Calculations on KY(TeO$_3$)$_2$ (space group #62) with HSEsol yield a cell volume V of 683.2 Å³, a number of formula units Z of 4 and a volume per atom of 17.08 Å³.